First-principles data

[r²SCAN] RbAgTcF6 [P-31c]: hole effective density of states (Nv) at 300 K = 1.4e+21 cm⁻³, ΔE to next VB (same spin) = 0.00 eV, energy separation between the spin-up and spin-down valence-band maxima = 0.84 eV